r2SCAN with HSE06 band edges gives interstitial H in Ga3Al2P3S3 [Pmm2] (in the growth that favours it most) a formation energy at the VBM for charge state +1 of -0.30 eV and a formation energy at the VBM for charge state -1 of 3.29 eV.